DFT results

r2SCAN gives KPtS2O9 in P-1 a SOC-corrected cohesive energy of 4.15 eV per atom.
r2SCAN gives Ta$_{9}$O$_{21}$(PO$_{4}$) in I$\bar{4}$ a SOC-corrected cohesive energy of 7.10 eV per atom.
r2SCAN predicts that Al$_{2}$IrO$_{6}$ in P4$_{2}$/mnm has a SOC-corrected cohesive energy of 5.55 eV per atom.
r2SCAN predicts that RbPtO$_{2}$ in Cmcm has a SOC-corrected cohesive energy of 3.95 eV per atom.
r2SCAN+rVV10 gives (NO$_{2}$)IrF$_{6}$ in Cmmm a SOC-corrected cohesive energy of 3.56 eV per atom.
r2SCAN gives CuCrHfS4 in Imma a SOC-corrected cohesive energy of 4.84 eV per atom.
r2SCAN gives Li$_{3}$IrO$_{4}$ in C2/m a SOC-corrected cohesive energy of 4.48 eV per atom.
r2SCAN gives TaMnFeSi in F$\bar{4}$3m a SOC-corrected cohesive energy of 5.31 eV per atom.
r2SCAN gives MnPt$_{2}$O$_{6}$ in P$\bar{3}$1m a SOC-corrected cohesive energy of 4.35 eV per atom.
r2SCAN predicts that Ta4NbRu5 in P4/mmm has a SOC-corrected cohesive energy of 7.05 eV per atom.
r2SCAN gives Cu2Cr3TaS8 in R-3m a SOC-corrected cohesive energy of 4.48 eV per atom.
r2SCAN predicts that Ca$_{7}$CuPt$_{2}$O$_{12}$ in C2 has a SOC-corrected cohesive energy of 5.21 eV per atom.